Computed values

Cs₂ThI₃Cl₃ (space group P1) / r2SCAN / formation energy -2.1 eV per atom
Ta₄ReSb₄ (space group I4/m) / r2SCAN / formation energy -0.1 eV per atom